DFT results

r²SCAN gives ZnRu2Nb (space group P4/mmm) a formation energy relative to the convex hull of 0.0 meV per atom, a cohesive energy of the solid of 5.45 eV per atom, a DOS at the Fermi level of 0.42 per eV per atom, a bare electronic specific heat coefficient γ of 4.00 mJ/(mol K²) and a calculated density of 10.29 g/cc.
r²SCAN gives Sc3P2S (space group P-3m1) a formation energy relative to the convex hull of 11 meV per atom, a cohesive energy of the solid of 5.52 eV per atom, a DOS at the Fermi level of 0.25 per eV per atom, a bare electronic specific heat coefficient γ of 3.48 mJ/(mol K²) and a calculated density of 3.43 g/cc.
r²SCAN gives Ca3Ge5 (space group Cmcm) a formation energy relative to the convex hull of 69 meV per atom, a cohesive energy of the solid of 3.75 eV per atom, a DOS at the Fermi level of 0.35 per eV per atom, a bare electronic specific heat coefficient γ of 6.64 mJ/(mol K²) and a calculated density of 4.45 g/cc.
r²SCAN gives PdIr9W2 (space group P4/mmm) a formation energy relative to the convex hull of 26 meV per atom, a cohesive energy of the solid of 7.23 eV per atom, a DOS at the Fermi level of 0.56 per eV per atom, a bare electronic specific heat coefficient γ of 16.0 mJ/(mol K²), a calculated density of 21.09 g/cc and a ΔEf with SOC of -0.217 eV per atom.
r²SCAN predicts that Zn2Pt3V (space group P4/mmm) has a formation energy relative to the convex hull of 8 meV per atom, a cohesive energy of the solid of 4.75 eV per atom, a DOS at the Fermi level of 0.35 per eV per atom, a bare electronic specific heat coefficient γ of 4.98 mJ/(mol K²), a calculated density of 14.87 g/cc and a ΔEf with SOC of -0.615 eV per atom.
r²SCAN predicts that WMnNi6 (space group P4/mmm) has a formation energy relative to the convex hull of 26 meV per atom, a cohesive energy of the solid of 5.00 eV per atom, a DOS at the Fermi level of 0.28 per eV per atom, a bare electronic specific heat coefficient γ of 5.28 mJ/(mol K²), a calculated density of 10.72 g/cc and a ΔEf with SOC of -0.106 eV per atom.
r²SCAN predicts that Zn5AuRh6 (space group Immm) has a formation energy relative to the convex hull of 68 meV per atom, a cohesive energy of the solid of 3.92 eV per atom, a DOS at the Fermi level of 0.78 per eV per atom, a bare electronic specific heat coefficient γ of 22.1 mJ/(mol K²), a calculated density of 11.48 g/cc and a ΔEf with SOC of -0.307 eV per atom.
r2SCAN+rVV10 gives VFe2Se4 (space group C2/m) a formation energy relative to the convex hull of 60 meV per atom, a cohesive energy of the solid of 4.21 eV per atom, a DOS at the Fermi level of 0.39 per eV per atom, a bare electronic specific heat coefficient γ of 6.37 mJ/(mol K²) and a calculated density of 5.93 g/cc.
r²SCAN predicts that Al7ZnLa2 (space group P4mm) has a formation energy relative to the convex hull of 3 meV per atom, a cohesive energy of the solid of 3.87 eV per atom, a DOS at the Fermi level of 0.47 per eV per atom, a bare electronic specific heat coefficient γ of 11.1 mJ/(mol K²) and a calculated density of 4.25 g/cc.
r²SCAN predicts that GaCoGe (space group P4/nmm) has a formation energy relative to the convex hull of 0.0 meV per atom, a cohesive energy of the solid of 3.95 eV per atom, a DOS at the Fermi level of 0.30 per eV per atom, a bare electronic specific heat coefficient γ of 2.10 mJ/(mol K²) and a calculated density of 7.85 g/cc.
r²SCAN predicts that AlMnMoC (space group P-3m1) has a formation energy relative to the convex hull of 54 meV per atom, a cohesive energy of the solid of 5.20 eV per atom, a DOS at the Fermi level of 0.34 per eV per atom, a bare electronic specific heat coefficient γ of 3.24 mJ/(mol K²) and a calculated density of 6.42 g/cc.
r²SCAN predicts that CuPd8Ni2 (space group C2/m) has a formation energy relative to the convex hull of 20 meV per atom, a cohesive energy of the solid of 4.20 eV per atom, a DOS at the Fermi level of 0.72 per eV per atom, a bare electronic specific heat coefficient γ of 18.7 mJ/(mol K²) and a calculated density of 11.09 g/cc.
r²SCAN predicts that Ga4Co4La3 (space group I-43m) has a formation energy relative to the convex hull of 81 meV per atom, a cohesive energy of the solid of 4.22 eV per atom, a DOS at the Fermi level of 0.61 per eV per atom, a bare electronic specific heat coefficient γ of 15.8 mJ/(mol K²) and a calculated density of 7.35 g/cc.
r2SCAN+U predicts that ReCrO4 (space group C2/m) has a formation energy relative to the convex hull of 0.0 meV per atom, a DOS at the Fermi level of 0.08 per eV per atom, a bare electronic specific heat coefficient γ of 1.14 mJ/(mol K²), a calculated density of 8.13 g/cc and a ΔEf with SOC of -2.041 eV per atom.
r²SCAN predicts that Ru2NbSi (space group P4/mmm) has a formation energy relative to the convex hull of 61 meV per atom, a cohesive energy of the solid of 6.44 eV per atom, a DOS at the Fermi level of 0.64 per eV per atom, a bare electronic specific heat coefficient γ of 6.08 mJ/(mol K²) and a calculated density of 9.59 g/cc.
r²SCAN predicts that InPd5Y2 (space group I4mm) has a formation energy relative to the convex hull of 95 meV per atom, a cohesive energy of the solid of 4.68 eV per atom, a DOS at the Fermi level of 0.38 per eV per atom, a bare electronic specific heat coefficient γ of 7.20 mJ/(mol K²) and a calculated density of 9.29 g/cc.
r²SCAN gives AuPd6Te (space group Fm-3m) a formation energy relative to the convex hull of 34 meV per atom, a cohesive energy of the solid of 3.94 eV per atom, a DOS at the Fermi level of 0.84 per eV per atom, a bare electronic specific heat coefficient γ of 15.84 mJ/(mol K²), a calculated density of 12.48 g/cc and a ΔEf with SOC of -0.146 eV per atom.
r²SCAN predicts that Ga5Ir2 (space group C2/c) has a formation energy relative to the convex hull of 23 meV per atom, a cohesive energy of the solid of 4.50 eV per atom, a DOS at the Fermi level of 0.15 per eV per atom, a bare electronic specific heat coefficient γ of 2.52 mJ/(mol K²), a calculated density of 10.74 g/cc and a ΔEf with SOC of -0.418 eV per atom.
r²SCAN predicts that ScPtP (space group P-6m2) has a formation energy relative to the convex hull of 18 meV per atom, a cohesive energy of the solid of 5.70 eV per atom, a DOS at the Fermi level of 0.37 per eV per atom, a bare electronic specific heat coefficient γ of 2.64 mJ/(mol K²), a calculated density of 8.84 g/cc and a ΔEf with SOC of -1.329 eV per atom.
r2SCAN+rVV10 gives SnBi2 (space group C2/m) a formation energy relative to the convex hull of 74 meV per atom, a cohesive energy of the solid of 2.78 eV per atom, a DOS at the Fermi level of 0.50 per eV per atom, a bare electronic specific heat coefficient γ of 3.54 mJ/(mol K²), a calculated density of 9.33 g/cc and a ΔEf with SOC of 0.068 eV per atom.
r²SCAN predicts that ZrPt2Zn3 (space group P6/mmm) has a formation energy relative to the convex hull of 24 meV per atom, a cohesive energy of the solid of 4.27 eV per atom, a DOS at the Fermi level of 0.54 per eV per atom, a bare electronic specific heat coefficient γ of 7.68 mJ/(mol K²), a calculated density of 11.71 g/cc and a ΔEf with SOC of -0.681 eV per atom.
r²SCAN predicts that Ir2MnHf4 (space group R-3m) has a formation energy relative to the convex hull of 58 meV per atom, a cohesive energy of the solid of 6.79 eV per atom, a DOS at the Fermi level of 0.56 per eV per atom, a bare electronic specific heat coefficient γ of 9.17 mJ/(mol K²), a calculated density of 14.66 g/cc and a ΔEf with SOC of -0.671 eV per atom.
r²SCAN gives Ga3Mg8Ge2 (space group Cmmm) a formation energy relative to the convex hull of 67 meV per atom, a cohesive energy of the solid of 2.49 eV per atom, a DOS at the Fermi level of 0.20 per eV per atom, a bare electronic specific heat coefficient γ of 6.1 mJ/(mol K²) and a calculated density of 3.35 g/cc.
r²SCAN predicts that FeHf2 (space group I4/mcm) has a formation energy relative to the convex hull of 125 meV per atom, a cohesive energy of the solid of 5.80 eV per atom, a DOS at the Fermi level of 0.84 per eV per atom, a bare electronic specific heat coefficient γ of 5.91 mJ/(mol K²), a calculated density of 12.62 g/cc and a ΔEf with SOC of -0.012 eV per atom.
r²SCAN predicts that Tl2YEu (space group P4/mmm) has a formation energy relative to the convex hull of 5 meV per atom, a cohesive energy of the solid of 3.12 eV per atom, a DOS at the Fermi level of 0.62 per eV per atom, a bare electronic specific heat coefficient γ of 5.80 mJ/(mol K²), a calculated density of 9.31 g/cc and a ΔEf with SOC of -0.562 eV per atom.
r²SCAN predicts that Zn3Pd3Mg2 (space group Pmmm) has a formation energy relative to the convex hull of 55 meV per atom, a cohesive energy of the solid of 3.03 eV per atom, a DOS at the Fermi level of 0.32 per eV per atom, a bare electronic specific heat coefficient γ of 6.08 mJ/(mol K²) and a calculated density of 7.86 g/cc.
r²SCAN predicts that Li2MgSbS4 (space group Imma) has a formation energy relative to the convex hull of 51 meV per atom, a cohesive energy of the solid of 3.47 eV per atom, a DOS at the Fermi level of 0.25 per eV per atom, a bare electronic specific heat coefficient γ of 4.64 mJ/(mol K²), a calculated density of 3.27 g/cc and a ΔEf with SOC of -1.059 eV per atom.
r²SCAN gives Nb3Co3N (space group Fd-3m) a formation energy relative to the convex hull of 19 meV per atom, a cohesive energy of the solid of 5.94 eV per atom, a DOS at the Fermi level of 0.86 per eV per atom, a bare electronic specific heat coefficient γ of 14.21 mJ/(mol K²) and a calculated density of 8.66 g/cc.
r²SCAN gives Co6Ni5Ir (space group Cmmm) a formation energy relative to the convex hull of 21 meV per atom, a cohesive energy of the solid of 4.90 eV per atom, a DOS at the Fermi level of 0.78 per eV per atom, a bare electronic specific heat coefficient γ of 22.2 mJ/(mol K²), a calculated density of 10.52 g/cc and a ΔEf with SOC of -0.002 eV per atom.
r²SCAN predicts that Sr5Al2Sn7 (space group C2/m) has a formation energy relative to the convex hull of 37 meV per atom, a cohesive energy of the solid of 3.35 eV per atom, a DOS at the Fermi level of 0.32 per eV per atom, a bare electronic specific heat coefficient γ of 10.4 mJ/(mol K²), a calculated density of 5.01 g/cc and a ΔEf with SOC of -0.564 eV per atom.
r²SCAN gives Au2MgSr (space group R-3m) a formation energy relative to the convex hull of 17 meV per atom, a cohesive energy of the solid of 3.30 eV per atom, a DOS at the Fermi level of 0.41 per eV per atom, a bare electronic specific heat coefficient γ of 3.88 mJ/(mol K²), a calculated density of 8.47 g/cc and a ΔEf with SOC of -0.712 eV per atom.
r²SCAN predicts that BiGaCa4 (space group C2/c) has a formation energy relative to the convex hull of 56 meV per atom, a cohesive energy of the solid of 2.86 eV per atom, a DOS at the Fermi level of 0.18 per eV per atom, a bare electronic specific heat coefficient γ of 2.52 mJ/(mol K²), a calculated density of 3.66 g/cc and a ΔEf with SOC of -0.605 eV per atom.